Computed values

With r²SCAN, we obtain for antiperovskite Lu3InN a ΔHf of -1.1 eV atom⁻¹.
With PBEsol, we obtain for ScAlN2 (R3m) (remark: without LO-TO splitting) a top zone-centre optical mode of 687 cm-1.
With r²SCAN, we obtain for tetragonal RbLi2AcF6 (P4/mmm, #123) (remark: without LO-TO splitting) a top zone-centre optical mode of 447 cm-1.
Calculations on hexagonal LiCrB4 (P6/mmm, #191) with r²SCAN yield a largest atom-resolved magnetic moment of 1.86 μ_B, a magnetization of 0.00 T, an absolute DOS spin polarization at EF of 0.0 % and a min(E_non-FM) − EFM of -207.3 meV per magnetic atom.